Simulation summary

DFT (r2SCAN) gives PtTi₃ in No. 223 a mean on site force constant (Ti) of 127 N/m and a mean on site force constant (Pt) of 153 N/m.
DFT (r2SCAN) gives AuPt₈Ca₃ in No. 160 a reflectance (450 nm) of 54 %, a reflectance (550 nm) of 57 %, a reflectance (633 nm) of 60 % and a reflectance (650 nm) of 61 %.